Calculated properties

O9Ti2V4 in P-1, #2 by r2SCAN+U => volume of the unit cell (30 atoms) 309.0 Å³
GaMo6N2Ni3 in P21, #4 by r2SCAN meta-GGA => volume of the unit cell (Z = 6) 886.3 Å³
S3Sc2 in C2/m, #12 by GGA-PBEsol => volume of the unit cell 409.5 Å³, number of formula units Z 4
Cd4Zn4Te7Se in P3m1 by Stillinger-Weber (force field) => volume of the unit cell 483.9 Å³, number of formula units Z 1, volume per atom 30.24 Å³
BaNiSb3 in Pm-3m, #221 by r2SCAN+rVV10 => volume of the unit cell (Z = 1) 136.5 Å³
CdLiRbS2 in P3m1, #156 by MS1 => volume of the unit cell (Z = 1) 125.4 Å³, volume per atom 25.08 Å³
BrCsGeI2 in Pmmm, #47 by GGA-PBE => volume of the unit cell (Z = 1) 203.1 Å³
CSi3 in P-4m2 by PET-MAD-S 1.6 (machine-learned potential) => volume of the unit cell 57.94 Å³, number of atoms in the cell 4, volume per atom 14.49 Å³
YLuTa2O8 in P2 by MACE-MPA-0 (machine-learned potential) => volume of the unit cell (Z = 1) 151.0 Å³
Al2B3InN6 in P-6m2, #187 by r2SCAN+D3(BJ) => volume of the unit cell (12 atoms) 159.2 Å³
CaF2-type NiSi2 by PET-MAD-S 1.6 (machine-learned potential) => volume of the unit cell 154.8 Å³, number of formula units Z 4, volume per atom 12.90 Å³
LaO3Sb in P21/c, #14 by r2SCAN+rVV10 => volume of the unit cell (Z = 4) 357.2 Å³
Cs2MnH5F in I4mm by GGA-PBEsol => volume of the unit cell (18 atoms) 338.5 Å³
Bi2CuO6Ru in R3, #146 by SevenNet-l3i5 (machine-learned potential) (remark: not the ground state) => volume of the unit cell (hexagonal axes, Z = 3) 409.4 Å³
AuCaI5Mg in C2/m, #12 by r2SCANh => volume of the unit cell 1277 Å³, number of formula units Z 4
BiI2Mg in R-3m, #166 by rev-vdW-DF2 => volume of the unit cell (hexagonal axes, 24 atoms) 867.6 Å³, volume per atom 36.15 Å³
LaPd2Pt3 in Cmmm by PET-OMat-S (machine-learned potential) => volume of the unit cell 226.9 Å³, number of atoms in the cell 12
AuInSb2 in P4/mmm by MS2 => volume of the unit cell (4 atoms) 95.84 Å³, volume per atom 23.96 Å³
Ca3In3Si2TaO14 in P321 by GGA-PBEsol => volume of the unit cell 310.7 Å³, number of formula units Z 1, volume per atom 13.51 Å³
FNa2S2Y in Cmmm, #65 by r2SCAN meta-GGA => volume of the unit cell (Z = 2) 261.9 Å³, volume per atom 21.82 Å³
Mg3N2 in P63/mmc, #194 by r2SCAN meta-GGA => volume of the unit cell (Z = 2) 125.1 Å³
Bi2Sc6Tc in P-62m, #189 by r2SCAN meta-GGA => volume of the unit cell 210.2 Å³, number of formula units Z 1
BaSeSO6 in R3 by rVV10 => volume of the unit cell (hexagonal axes) 594.4 Å³, number of formula units Z 3
Al4Cr3Fe in P4/mmm, #123 by mBEEF (remark: not the ground state) => volume of the unit cell (8 atoms) 107.0 Å³